{"compound": "RbMnI3", "space_group": "P-1", "method": "r2SCAN+U+rVV10", "Curie Weiss temperature [K]": -108}